DFT results

| Compound | Symmetry | Theory | Lattice thermal conductivity anisotropy ratio κ_max/κ_min at 300 K (BTE, r2SCAN) | Lattice contribution to the thermal conductivity along the least conducting axis at 300 K, calculated by solving the BTE with the r²SCAN functional [W/m·K] | Average frequency-normalised phonon broadening at 300 K from r2SCAN including dispersion interactions [%] | Average lattice thermal conductivity at 300 K from the Boltzmann transport equation with r2SCAN [W/m·K] |
|---|---|---|---|---|---|---|
| AlAs3In2 | I-4m2, #119 | Boltzmann equation in r²SCAN+rVV10 | 1.58 | 12.76 | 0.7 | 17.73 |